DFT results

Within the study of a defect in HSE06 (with r²SCAN+rVV10's lattice and size correction), hydrogen in an interstitial position in HgCd₂F₆ [P3₁12, no. 151] is found to have an E_f(H_i⁺, EF = E_VBM) from HSE06 referenced to H₂(g) of -2.49 eV.